## intermetallic SrMg₂InGa (space group I4mm, no. 107)
r²SCAN results
V_zz(Sr): 2.97 ×10²¹ V/m²
EFG asymmetry parameter η at the Sr site: 0.00
magnitude of the Sr quadrupole coupling constant: 21.9 MHz
position of the highest-frequency peak in the strontium NQR spectrum: 3.65 MHz
V_zz(Mg): 0.47 ×10²¹ V/m²
EFG asymmetry parameter η at the Mg site: 0.26

## sodium magnesium indium bromide (Na₃MgIn₃Br₈) (space group R3̄m, no. 166)
r²SCAN+rVV10 results
V_zz(Na): 0.25 ×10²¹ V/m²
EFG asymmetry parameter η at the Na site: 0.29
magnitude of the Na quadrupole coupling constant: 0.639 MHz
position of the highest-frequency peak in the sodium NQR spectrum: 0.324 MHz
V_zz(Mg): 0.035 ×10²¹ V/m²
EFG asymmetry parameter η at the Mg site: 0.00

## AcCd5 (space group P6/mmm)
r²SCAN results
V_zz(Ac): 1.96 ×10²¹ V/m²
EFG asymmetry parameter η at the Ac site: 0.00

## intermetallic PtCu₄ (space group I4/m, no. 87)
r²SCAN results
V_zz(Cu): 1.69 ×10²¹ V/m²
EFG asymmetry parameter η at the Cu site: 0.59
magnitude of the Cu quadrupole coupling constant: 8.97 MHz
position of the highest-frequency peak in the copper NQR spectrum: 4.74 MHz